SrGa2O4 (P21/c), F on O's site, site 4e at 0.19 0.72 0.42 by r2SCAN with HSE06 band edges → PL band width W(300 K) for hole capture by the 0 state 0.84 eV
pre-perovskite PbTiO3 (I4/m), V on Ti's site by r2SCAN with HSE06 band edges → PL band width W(300 K) for hole capture by the 0 state 0.62 eV